Zn₃Al₂Te₆ in R3 | hybrid DFT (HSE06) | theoretical energy band gap: 2.53 eV